Simulation summary

We ran PBEsol on Cs2LiAsI6 (P4/mmm) and found that its unit cell volume is 389.1 Å³, its number of atoms in the cell is 10 and its volume per atom is 38.91 Å³. When triclinic Na7Sb6S13 (P-1) is calculated with r2SCAN+rVV10, the unit cell volume is 586.8 Å³ and the number of atoms in the cell is 26. When orthorhombic TaGe (Cmmm) is calculated with r²SCAN, the unit cell volume is 77.35 Å³, the number of formula units Z is 2 and the volume per atom is 19.34 Å³. We ran r²SCAN on monoclinic Sc6As2PSb2Bi (C2/m) and found that its unit cell volume is 548.3 Å³ and its number of atoms in the cell is 24.